First-principles data

Al₂SnS in No. 122 by LAK => conventional cell volume 412.1 Å³, number of atoms in the cell 16
niningerite (magnesium sulphide) by LDA => conventional cell volume (8 atoms) 138.0 Å³
Mg3Pt12Ge in P4/mmm by r²SCAN => conventional cell volume 242.4 Å³, number of formula units Z 1, volume per atom 15.15 Å³
SnGe in F-43m by r²SCAN => conventional cell volume 230.3 Å³, number of formula units Z 4
La₂Pd₂ZnHgGa₄ in No. 21 by PET-OMat-S (machine-learned potential) => conventional cell volume (20 atoms) 415.1 Å³
PtPd₃ in No. 139 by GGA-PBEsol => conventional cell volume 117.1 Å³, number of formula units Z 2
CdInAsS in No. 160 by HSE06+D3 => conventional cell volume (hexagonal axes) 312.0 Å³, number of atoms in the cell 12
CdSnAsP in R3m by r2SCAN+rVV10 => conventional cell volume (hexagonal axes, Z = 3) 321.2 Å³
Na₃MgN in No. 129 by r²SCAN => conventional cell volume (10 atoms) 223.9 Å³
Co₂Cu₅Ni₅ in No. 12 by SevenNet-0 (machine-learned potential) => conventional cell volume 270.4 Å³, number of atoms in the cell 24, volume per atom 11.27 Å³
Ta₃Te₄ in No. 176 by r²SCAN => conventional cell volume (14 atoms) 366.9 Å³
TaCoGa₅ in No. 123 by r²SCAN => conventional cell volume 105.9 Å³, number of formula units Z 1